First-principles data

r2SCAN+rVV10 predicts that BiBr3 (bismuth bromide) (space group C2/m) has an elastic constant (C46) of -0.5 GPa.
r²SCAN predicts that ScZr2Zn intermetallic (space group I4/mmm) has an elastic constant (C11) of 143 GPa, an elastic constant (C12) of 46.0 GPa, an elastic constant (C13) of 71.3 GPa, an elastic constant (C33) of 118 GPa, an elastic constant (C44) of 64.0 GPa and an elastic constant (C66) of 46.0 GPa.